Calculated properties

According to r2SCAN, Ba8Ag5Au (I-4) has a distance to the convex hull of 39 meV atom⁻¹, an E$_{coh}$ of 2.71 eV atom⁻¹, an electronic DOS g(E$_F$) of 0.99 per eV per atom, a bare Sommerfeld coefficient of 32.8 mJ/(mol K²), a theoretical density of 5.58 g/cm^3 and a formation energy E$_f$ calculated with spin–orbit coupling (SOC) of -0.275 eV atom⁻¹.
According to r2SCAN, Ce$_3$Rh$_2$Si$_2$ (Pbcm) has a distance to the convex hull of 0.0 meV atom⁻¹, an E$_{coh}$ of 5.50 eV atom⁻¹, an electronic DOS g(E$_F$) of 1.03 per eV per atom, a bare Sommerfeld coefficient of 16.94 mJ/(mol K²) and a theoretical density of 7.64 g/cm^3.
According to r2SCAN, HfCr$_3$Ge$_2$ (P6$_3$/mmc) has a distance to the convex hull of 102 meV atom⁻¹, an E$_{coh}$ of 4.26 eV atom⁻¹, an electronic DOS g(E$_F$) of 0.41 per eV per atom, a bare Sommerfeld coefficient of 5.76 mJ/(mol K²), a theoretical density of 8.62 g/cm^3 and a formation energy E$_f$ calculated with spin–orbit coupling (SOC) of -0.164 eV atom⁻¹.
According to r2SCAN, Sc$_4$CoPd$_2$Ag (R$\bar{3}$m) has a distance to the convex hull of 34 meV atom⁻¹, an E$_{coh}$ of 4.57 eV atom⁻¹, an electronic DOS g(E$_F$) of 0.54 per eV per atom, a bare Sommerfeld coefficient of 10.24 mJ/(mol K²) and a theoretical density of 6.50 g/cm^3.